At the MACE-MPA-0 (machine-learned potential) level, monoclinic La4Pd2Ag5 in P2/m shows a unit cell volume (11 atoms) of 279.8 Å³. At the HSE06 level, Pd3Se2 in R32 shows a unit cell volume (hexagonal axes) of 281.8 Å³ and a number of formula units Z of 3. At the HSE06 level, rhombohedral Bi3ScO6 in R-3 shows a unit cell volume (hexagonal axes, Z = 6) of 970.8 Å³ and a volume per atom of 16.18 Å³. At the SCAN level, ZrAuGa2 in P4/mmm shows a unit cell volume of 68.45 Å³, a number of formula units Z of 1 and a volume per atom of 17.11 Å³. At the r2SCAN+rVV10 level, cubic LuN in Fm-3m shows a unit cell volume of 105.4 Å³ and a number of formula units Z of 4. According to r2SCAN+U+rVV10, monoclinic CuFe2GeC2O4F12 in C2/c has a unit cell volume (Z = 4) of 1130 Å³. At the r2SCAN level, orthorhombic ZrAsTe in Immm shows a unit cell volume of 289.6 Å³, a number of formula units Z of 4 and a volume per atom of 24.13 Å³. According to PBEsol, trigonal W2HfSi2C5 in P3m1 has a unit cell volume of 123.0 Å³ and a number of atoms in the cell of 10. At the r2SCAN+D3(BJ) level, rhombohedral MgIn2SiO6 in R-3 shows a unit cell volume (hexagonal axes) of 302.7 Å³, a number of atoms in the cell of 30 and a volume per atom of 10.09 Å³. According to HSEsol, YZrSnC in P-3m1 has a unit cell volume of 155.7 Å³ and a number of formula units Z of 2. At the r2SCAN level, K2In2PbSn in P4mm shows a unit cell volume of 205.3 Å³ and a number of formula units Z of 1. According to r2SCAN, hexagonal DyMgPd in P-62m has a unit cell volume of 192.6 Å³, a number of atoms in the cell of 9 and a volume per atom of 21.40 Å³.